Simulation summary

r2SCAN run on K₂TeF₇ [C2/c, no. 15] finished: number of electrons in occupied 2p states per F atom = 5.6, band center ε_2p − E_VBM of occupied F states = -4.13 eV
r²SCAN+rVV10 run on TiVMoTe₆ [Cm, no. 8] finished: mean separation ⟨d⟩ between vanadium and its 8 closest neighbors = 2.804 Å, mean separation ⟨d⟩ between titanium and its 8 closest neighbors = 2.939 Å
PBEsol run on NiTe [Cmcm, no. 63], in the PtTe lattice finished: calculated band gap = 0.00 eV
r2SCAN run on CeRuGe₃ [Pm3̄n, no. 223] finished: formation energy = -0.62 eV atom⁻¹
DD-r²SCANH with spin-orbit coupling run on Cs4TeI2 [Cmmm] finished: calculated band gap = 3.29 eV
r²SCAN+rVV10 run on ordered CrSBr₀.₅Cl₀.₅ [Pmm2, no. 25] finished: NN Cr–Cl separation = 2.37 Å, NN Cr–S separation = 2.38 Å, NN Cr–Br separation = 2.49 Å
r2SCAN run on Nb₂RuTe₄ [C2/m, no. 12] finished: number of electrons in occupied 4d states per Ru atom = 7.5, normalized first moment of the occupied Ru 4d projected density of states about EF = -2.19 eV, number of electrons in occupied 4d states per Nb atom = 4.4, normalized first moment of the occupied Nb 4d projected density of states about EF = -2.31 eV, number of electrons in occupied 5s states per Te atom = 1.7, normalized first moment of the occupied Te 5s projected density of states about EF = -11.98 eV
HSE06 run on Sr₂GaPO₆ [I4/m, no. 87], in the Sr₂GaSbO₆ lattice finished: calculated smallest direct gap = 1.766 eV
r2SCAN run on Nb₃ReS₈ [R3m, no. 160] finished: reciprocal of the direction-averaged inverse hole effective mass = 1.139 m_e
r2SCAN run on cerussite (PbCO₃) [Pnma, no. 62] finished: distance to the convex hull = 0.0 meV atom⁻¹, cohesion energy = 5.28 eV atom⁻¹, density = 6.58 g/cm3, formation energy with SOC = -1.420 eV atom⁻¹; vs experiment: cohesive energy = 2358.3 kJ/mol (standard enthalpy of atomisation at 298 K), density = 6.55 g/cm³ (cerussite), formation enthalpy = -699.2 kJ/mol (cerussite, 298.15 K)
r2SCAN run on Sr₃RhAg₂ [Pnma, no. 62] finished: ħω_p = 2.15 eV, rms band velocity at the Fermi level = 2.85 ×10⁵ m/s, ρ0λ product = 33.6 ×10⁻¹⁶ Ω m², smallest intraband plasma frequency = 1.85 eV, ħω_p (max) = 2.49 eV, best-axis ρλ = 27.1 ×10⁻¹⁶ Ω m²
r²SCAN+rVV10 run on KMnNpTe₃ [P2₁/m, no. 11] finished: calculated direct band gap = 0.89 eV, calculated E_gap with SO coupling = 0.66 eV
r²SCAN + SOC run on HfZrMnCo [P4mm, no. 99] finished: orbital contribution to the Mn magnetic moment with spins oriented along the a axis = -0.019 μ_B, orbital contribution to the Co magnetic moment with spins oriented along the a axis = 0.057 μ_B
r2SCAN run on Sr₃Th₃PuN₈ [R3̄m, no. 166] finished: mean Bader basin volume V_Bader of Sr = 18.4 Å^3, mean Bader basin volume V_Bader of Th = 20.1 Å^3, mean Bader basin volume V_Bader of Pu = 15.0 Å^3, mean Bader basin volume V_Bader of N = 18.4 Å^3
r2SCAN run on LaCo2Si [Cmcm] finished: unscreened Drude plasma frequency ħω_p = 3.02 eV, lowest unscreened intraband plasma energy over electric-field directions = 2.25 eV, energy of the lowest plasmon mode = 14.05 eV, quasi-static Q_LSPR (−ε1/ε2) at 633 nm = 0.07, percentage of solar radiation absorbed by an opaque slab = 45 %, daylight transmittance of a 10 nm film = 24 %
r2SCAN run on CaRh₂GaP [I4mm, no. 107] (remark: metallic, and in good metals electrons carry most of the heat) finished: Pugh's ratio B/G = 1.68, longitudinal speed of sound = 5.57 km/s, transverse acoustic velocity = 3.21 km/s, average elastic wave velocity vm = 3.56 km/s, θD = 413 K, theoretical minimum κL = 1.0 W/(m·K)
r2SCAN run on Y₂RuGe₂ [C2/m, no. 12] finished: density of electronic states at εF = 0.50 per eV per atom
r²SCAN with HSE06 band edges run on pseudowollastonite (CaSiO3) [C2/c], N on O's site, site 8f at 0.11 0.33 0.12 (remark: further charges may be stable) finished: ZPL energy for electron capture by the 0 charge state = 4.28 eV, relaxation energy for electron capture in charge state 0 = 1.37 eV, average phonon energy for electron capture in charge state 0 = 79 meV, lower bound to the Huang-Rhys S factor for electron capture at a centre in charge state 0 = 17.3, luminescence band maximum for radiative capture of an electron by the defect with charge 0 = 2.91 eV
r2SCAN run on Li₄GaF₇ [F4̄3m, no. 216] finished: distance to the convex hull = 39 meV atom⁻¹, cohesion energy = 4.34 eV atom⁻¹, density = 2.77 g/cm3
r2SCAN run on ordered In₀.₅Al₀.₅P₀.₅Sb₀.₅ [P4̄m2, no. 115] finished: transverse elastic wave velocity in the polycrystal = 2.714 km/s, Debye temperature ΘD from the average sound velocity = 298.7 K
r2SCAN run on D023 ZrAl₃ [I4/mmm, no. 139] finished: incompressibility = 110 GPa
r2SCAN run on Ba₁₁(CN₂)₂N₆ [P4₂/mnm, no. 136] finished: electric field gradient Vzz at C = -3.86 ×10²¹ V/m², EFG asymmetry (C) = 0.02
r²SCAN + SOC run on Sr₂CaUN₄ [P2/m, no. 10] finished: energy separation of the spin-split valence bands = 0.00 meV, valence-band spin-splitting coefficient α = 0.00 eV Å, CB spin splitting = 0.00 meV, conduction-band spin-splitting coefficient α = 0.00 eV Å
r2SCAN run on Zr₄MoAu₃ [P4/mmm, no. 123] finished: orbital-resolved DOS at EF for Zr 4d (eV⁻¹ per Zr atom) = 1.03, orbital-resolved DOS at EF for Mo 4d (eV⁻¹ per Mo atom) = 0.96, orbital-resolved DOS at EF for Au 5d (eV⁻¹ per Au atom) = 0.15